DFT results

| Formula | Case | Functional | Lattice contribution to the thermal conductivity at 300 K, maximum over all directions (Boltzmann transport, HSE06) [W m⁻¹ K⁻¹] | Directionally averaged lattice thermal conductivity κ_L of the isotopically pure crystal at 300 K from the HSE06 phonon BTE [W m⁻¹ K⁻¹] | Four-phonon scattering fraction for heat-carrying phonons at 300 K (BTE, HSE06) [%] | Thermal-conductivity-weighted median phonon mean free path at 300 K from HSE06 BTE calculations [nm] | HSE06 lattice thermal conductivity in the a direction at 300 K from the phonon BTE [W m⁻¹ K⁻¹] | bb component of the lattice thermal conductivity tensor at 300 K (BTE with HSE06 force constants) [W m⁻¹ K⁻¹] |
|---|---|---|---|---|---|---|---|---|
| β-HfB₂O₅ | temperature: 300 | HSE06 | 15.46 | 13.01 | 2.8 | 124.3 | 13.63 | 11.72 |